With DFT-HSE06, we obtain for Cs3AcU2Te6 [C2/m] a calculated band gap of 1.35 eV.
With DFT-PBEsol, we obtain for the (001) facet of FeNi₆Pd₂ [No. 12] (10.8 Å slab) a calculated band gap of 0.00 eV.
With DFT-HSE06, we obtain for Dy2MgTiO6 [P21/c] (remark: 4f levels left out) a calculated band gap of 5.06 eV.
Calculations on PbSi₂Sn₃ [No. 119] with SOGGA yield a calculated band gap of 0.00 eV.
Calculations on AlCs₃Te₃ [No. 14] with r2SCAN+rVV10 yield a calculated band gap of 2.63 eV.
Calculations on As₂K₂Sn [No. 72] (uniaxial [010] strain of +0.8%) with DFT-PBEsol yield a calculated band gap of 0.86 eV.
With evGW0@r2SCAN, we obtain for In₃La₃S₄Se₂ [No. 1] (constrained to the Y₃In₃Se₂S₄ lattice) a calculated band gap of 1.17 eV.
Calculations on Cu₃SSe₂TaTe [No. 8] with DFT-r2SCAN yield a calculated band gap of 1.60 eV.
Calculations on Ag₂MnS₆Ti₂ [No. 162] with DFT-r2SCAN yield a calculated band gap of 0.29 eV.
Calculations on I₂Lu₂Pb [No. 166] with optB88-vdW (remark: doubtful: the gap is so narrow that the bands may be crossed or inverted) yield a calculated band gap of 0.05 eV.
Calculations on F₆MgSn₂ [No. 31] with DD-r2SCANH with spin-orbit coupling yield a calculated band gap of 6.97 eV.
Calculations on LaRhIn4 [Cmcm] with DFT-r2SCAN yield a calculated band gap of 0.00 eV.